## La2Ni4InSb3 (P-4m2)
r2SCAN results
enthalpy of formation: -0.71 eV per atom

## BeTe (F-43m)
HSE06+D3 results
enthalpy of formation: -0.45 eV per atom

## Cl6 Cs1 K3 Rb2 (C2/m)
r2SCAN+rVV10 results
enthalpy of formation: -2.28 eV per atom

## Hf2Al (P63/mmc)
r2SCAN results
enthalpy of formation: -0.31 eV per atom

## As1 B2 Ga4 N4 P1 (Cm)
mBEEF results
remark: doubtful: it includes the strain energy of another functional's geometry
enthalpy of formation: -0.39 eV per atom

## Co1 Cr3 Nb2 (R-3m)
r2SCAN-L results
remark: doubtful: it includes the strain energy of another functional's geometry
enthalpy of formation: 0.00 eV per atom

## InAl4P3N2 (R3m)
AM05 results
remark: doubtful: it includes the strain energy of another functional's geometry
enthalpy of formation: -0.40 eV per atom

## Cs1 S8 Y5 (C2/m)
r2SCAN results
enthalpy of formation: -2.36 eV per atom

## In1 Sb1 Te2 (C2/m)
SOGGA results
enthalpy of formation: -0.05 eV per atom

## Au2 Bi1 In1 (P4/mmm)
vdW-DF-C09 results
remark: doubtful: it includes the strain energy of another functional's geometry
enthalpy of formation: 0.06 eV per atom

## Fe4 Ge6 Hf1 (I-42m)
r2SCAN results
enthalpy of formation: -0.03 eV per atom

## chalcopyrite silver aluminum telluride
BEEF-vdW results
enthalpy of formation: -0.35 eV per atom

## Co2Ni2SnSi (Pmc21), 1 + 1 superlattice
PBEsol results
enthalpy of formation: -0.27 eV per atom

## Ca1 Fe1 O6 Si2 (C2/c)
MS2 results
enthalpy of formation: -2.60 eV per atom
experiment: formation enthalpy -2838.8 kJ/mol (hedenbergite, 298.15 K)

## Cu1 S2 Sr1 (Cmcm)
r2SCAN results
enthalpy of formation: -1.31 eV per atom

## O4 Ti1 V1 (Pmc21)
PBEsol results
enthalpy of formation: -2.68 eV per atom